DFT (r2SCAN) predicts that CaMg2Rh2 [No. 127] has a Drude plasma energy ħΩ_p of 3.57 eV, a root-mean-square Fermi velocity of 5.60 ×10⁵ m/s, a resistivity–mean free path product (ρλ) of 22.7 ×10⁻¹⁶ Ω m², a smallest intraband plasma frequency of 2.94 eV, an ωp,max of 4.57 eV and a best-axis ρλ of 13.5 ×10⁻¹⁶ Ω m². DFT (r2SCAN) gives Nb10Si7 [No. 162] a Drude plasma energy ħΩ_p of 2.75 eV, a root-mean-square Fermi velocity of 2.88 ×10⁵ m/s, a resistivity–mean free path product (ρλ) of 20.7 ×10⁻¹⁶ Ω m², a smallest intraband plasma frequency of 2.63 eV, an ωp,max of 2.81 eV and a best-axis ρλ of 19.7 ×10⁻¹⁶ Ω m². DFT (r2SCAN) predicts that WNi12Ga3 [No. 123] has a Drude plasma energy ħΩ_p of 2.01 eV, a root-mean-square Fermi velocity of 2.27 ×10⁵ m/s, a resistivity–mean free path product (ρλ) of 34.7 ×10⁻¹⁶ Ω m², a smallest intraband plasma frequency of 1.50 eV, an ωp,max of 2.23 eV and a best-axis ρλ of 28.1 ×10⁻¹⁶ Ω m². DFT (r2SCAN) predicts that Hf2CoIn [No. 12] has a Drude plasma energy ħΩ_p of 3.56 eV, a root-mean-square Fermi velocity of 3.48 ×10⁵ m/s, a resistivity–mean free path product (ρλ) of 15.2 ×10⁻¹⁶ Ω m², a smallest intraband plasma frequency of 2.01 eV, an ωp,max of 5.06 eV and a best-axis ρλ of 8.28 ×10⁻¹⁶ Ω m².